Computed values

Ru3Ta (P63/mmc, no. 194)
functional: hybrid DFT (HSE06)
conventional cell volume: 114.6 Å³
number of atoms in the cell: 8

hcp Ag (P63/mmc)
functional: rev-vdW-DF2
volume of the conventional unit cell (2 atoms): 34.50 Å³

Mg3Zn2CdS3Se3 (P31m)
functional: r²SCAN+D3(BJ)-ATM
unit-cell volume (12 atoms): 280.9 Å³

Cu2O (copper(I) oxide) (Pn-3m, no. 224)
functional: DFT (PBE)
unit cell volume (6 atoms): 79.44 Å³

layered LiCrO2 (R-3m)
functional: r²SCAN+U
cell volume V (hexagonal axes, Z = 3): 104.8 Å³
volume per atom: 8.730 Å³

Cr6SnSi (Pm-3)
functional: r²SCAN+rVV10
cell volume V (8 atoms): 98.71 Å³

VSr2O4F (P21/c, no. 14)
functional: DFT (r2SCAN)
cell volume V: 544.6 Å³
number of formula units Z: 4

Cd2STe (P3m1)
functional: PBE+D3
conventional cell volume: 120.1 Å³
number of formula units Z: 1